Computed values

[r2SCAN+rVV10] C₁₆H₁₄F₂N₂O₂ in #2: distance to the next valence band = 0.18 eV
[r2SCAN+rVV10] C₂₆H₄₆O₄ in #2: distance to the next valence band = 0.99 eV
[r2SCAN+rVV10] Tl₃LiTe₂Se₆ in #12: distance to the next valence band = 0.62 eV
[r2SCAN+rVV10] InBiSe₃ in #160: distance to the next valence band = 0.64 eV
[r2SCAN+rVV10] ZnLiK₂Br₅ in #36: distance to the next valence band = 0.00 eV
[r2SCAN+rVV10] ScK₂P₂S₇ in #2: distance to the next valence band = 0.02 eV
[r²SCAN] KCd2RhF8 in P2/m: distance to the next valence band = 0.01 eV
[r²SCAN] LiRbSeF₆ in #149: distance to the next valence band = 2.23 eV
[r²SCAN] Ag₃AsS₃ in #161: distance to the next valence band = 1.18 eV
[r2SCAN+rVV10] NaAgGeBr4 in Imma: distance to the next valence band = 0.01 eV
[r2SCAN+rVV10] LiAsF6·3H2O in P63mc: distance to the next valence band = 0.12 eV
[r²SCAN] HfAg₂S₃ in #64: distance to the next valence band = 0.23 eV
[r2SCAN+rVV10] CeSrNa₂Cl₈ in #10: distance to the next valence band = 0.06 eV
[r2SCAN+rVV10] Y2OI3 in C2/m: distance to the next valence band = 2.27 eV
[r²SCAN] ZnSb2O6 in P-31m: distance to the next valence band = 0.18 eV
[r2SCAN+rVV10] C14H21NO2S in P1: distance to the next valence band = 0.18 eV
[r2SCAN+rVV10] Bi₂ErK₃Te₆ in #12: distance to the next valence band = 0.02 eV
[r²SCAN] Na₂Ta₂P₆O₂₁ in #176: distance to the next valence band = 0.00 eV
[r²SCAN] InYTeO₆ in #149: distance to the next valence band = 0.00 eV
[r²SCAN] CsAc(HF2)2F2 in C2/c: distance to the next valence band = 0.00 eV
[r2SCAN+rVV10] C₉H₁₄BrCl₃ in #2: distance to the next valence band = 0.01 eV
[r²SCAN] K3Ge(OH)S3·H2O in P-1: distance to the next valence band = 0.04 eV
[r2SCAN+rVV10] C6N2Se2S2Cl2 in P21/c: distance to the next valence band = 0.00 eV
[r2SCAN+rVV10] C12H8Ag2N4 in C2/c: distance to the next valence band = 0.06 eV